Calculated properties

crystal; symmetry; method; resistivity times mean free path along worst axis [×10⁻¹⁶ Ω m²]; spin polarisation of current [%]
VMnRuPt; Pmmm; r²SCAN; 8.45; -22